Computed values

Task: estimate the r2SCAN+rVV10 result for I41/amd Sn(100) on Im-3m Li(110).
Answer: work of separation 1.61 J/m², shortest distance across 2.76 Å and contact potential 0.903 eV

Task: estimate the DFT (r2SCAN) result for SrSF in Cmce (at 300 K).
Answer: cubic forces at classical thermal displacements percent of harmonic 22, four phonon percent of heat carrying phonons scattering 7 and tunnelling percent of conductivity 7

Q: What does DFT (r2SCAN) give for monoclinic Au4Bi2GaSb in P2/m?
A: The electrons per atom (filled shells, Sb 5p) is 3.4 and the band centre from the Fermi level (filled shells, Sb 5p) is -3.65 eV.

Task: estimate the SG4 result for stannite Cu2GeTe4Zn (+1.5% strain applied along the [100] axis).
Answer: lowest optical phonon at the zone centre (negative if imaginary) 46.76 cm⁻¹

Task: estimate the hybrid DFT (HSE06) result for orthorhombic C8Rb in Fddd.
Answer: formation energy -0.03 eV per atom
When it is measured, the formation enthalpy is -48.5 kJ/mol (from graphite and excess metal).

Q: What does LAK give for orthorhombic Ca2MgSe3 in Immm?
A: The calculated smallest direct gap is 3.587 eV.

Q: What does DFT (r2SCAN) give for the 119Sn Mössbauer spectrum of La2Pd4Al3Sn in P-4m2?
A: The isomer shift against CaSnO3 or SnO2 (Sn) is 1.65 mm/s, the quadrupole splitting (Sn) is 0.69 mm/s, the field gradient Vzz (Sn) is -8.31 ×10²¹ V/m² and the field gradient's asymmetry (Sn) is 0.00.

Q: What does DFT (r2SCAN) give for orthorhombic Ag2Ga3Y2 in Cmcm?
A: The interband ε2 (3 eV) is 11 and the interband ε2 (5 eV) is 9.1.